First-principles data

| Crystal | Space group | Theory | Result |
|---|---|---|---|
| BaMoSbO6 | P312 | PET-OMAD-S (machine-learned potential) | unit-cell volume 141.9 Å³; number of atoms in the cell 9 |
| monoclinic Hf2TiN2 | No. 12 | r2SCAN+D3(BJ)-ATM | volume of the unit cell 128.9 Å³; number of atoms in the cell 10 |